DFT results

r2SCAN run on NdBiO2Br2 (P4/nmm, No. 129) (remark: 4f moments left out) finished: total spin moment = 0.00 μB/formula unit
r2SCAN run on Mg2Hf (P-3m1, No. 164) finished: magnetic moment per formula unit = 0.00 μB
r2SCAN run on V3NiRh4 (Pmma, No. 51) finished: total magnetic moment = 0.00 μB per formula unit
BEEF-vdW run on FePd (Fddd) (remark: another spin order may be lower) finished: magnetic moment = 3.31 μB/formula unit
r2SCAN+U+rVV10 run on CaCu2O4 (I4_1/a, No. 88) finished: magnetic moment per formula unit = 0.00 μB
RPBE run on CoPd3Ge2 (Amm2, No. 38) (remark: another spin order may be lower) finished: magnetic moment = 1.61 μB per formula unit
SOGGA run on MgMnP (P4/nmm, No. 129) (remark: other calculations of this phase find no net moment) finished: M_tot = 1.63 μB per formula unit
PBE+U run on Na2ZnV3O8 (R-3m, No. 166) (remark: another spin order may be lower) finished: net magnetic moment = 3.00 μB per formula unit
r2SCAN run on NbV2Pt9 (P4/mmm) finished: total spin moment = 3.6 μB/formula unit
r2SCAN+U run on Co2O(AsO4) (Pnnm) finished: net moment m per formula unit = 0.00 μ_B
r2SCAN run on InTe (P-62c, No. 190) finished: magnetic moment per formula unit = 0.00 μB
r2SCAN+rVV10 run on AcAsTe (Pnma) finished: total magnetic moment = 0.00 μB/formula unit
r2SCAN run on Ca12V7TcO32 (P1, No. 1) (remark: the magnetic order is undecided) finished: net moment m per formula unit = 2.00 μ_B
LDA run on FeMg6Ge2 (P-62m, No. 189) (remark: another spin order may be lower) finished: net moment m per formula unit = 1.48 μ_B
r2SCAN run on Ru2RhNi2Co5 (R-3m, No. 166) (remark: another spin order may be lower) finished: total spin moment per formula unit = 16.28 μB
r2SCAN run on α-CsSO2F finished: net moment m per formula unit = 0.00 μ_B
HSE06+D3 run on Pr2SeS2 (Pnma, No. 62) (remark: 4f moments left out) finished: total magnetic moment per formula unit = 0.00 μB
r2SCAN run on CuRh3O6 (Cmmm, No. 65) finished: net magnetic moment = 0.00 μB/formula unit
r2SCAN run on PrNi5Sn (P63/mmc) (remark: 4f moments left out; the magnetic order is undecided) finished: total spin moment = 0.00 μB per formula unit
r2SCAN run on Ni7Ti9O24 (R3, No. 146) (remark: the magnetic order is undecided) finished: net magnetic moment = 12.0 μB/formula unit
r2SCAN run on Ni3Sn (I4/mmm, No. 139) finished: total magnetic moment per formula unit = 0.00 μB
r2SCAN run on Pu3Sn (P4mm) finished: total magnetic moment per formula unit = 0.00 μB
r2SCAN+rVV10 run on Zr4Sb3 (I-43d) finished: total spin moment = 0.00 μB/formula unit
r2SCAN+rVV10 run on KLu2F7 (Cmmm, No. 65) finished: total spin moment per formula unit = 0.00 μB
r2SCAN+rVV10 run on RbHTe2O6F2 (P1, No. 1) finished: net magnetic moment = 0.00 μB per formula unit
r2SCAN+rVV10 run on Bi4As2S3 (C2/m, No. 12) finished: magnetic moment = 0.00 μB per formula unit
r2SCAN+rVV10 run on La4O4TeSe (Cmmm, No. 65) finished: magnetic moment = 0.00 μB/formula unit
PBE run on CaCo10Ga3C (Fmm2, No. 42) (remark: another spin order may be lower) finished: magnetic moment = 9.57 μB/formula unit
r2SCAN run on Ra2Ru3O8 (C2/m) finished: total spin moment = 0.00 μB per formula unit
PBE+U run on Na2MnOF4 (Cmc21) (remark: another spin order may be lower) finished: total magnetic moment per formula unit = 3.00 μB
r2SCAN+rVV10 run on Na4Al3Si3O12(OH) (R3c) finished: total magnetic moment per formula unit = 0.00 μB
PBEsol run on CoPt4 (I4/mmm, No. 139) finished: magnetic moment = 2.79 μB per formula unit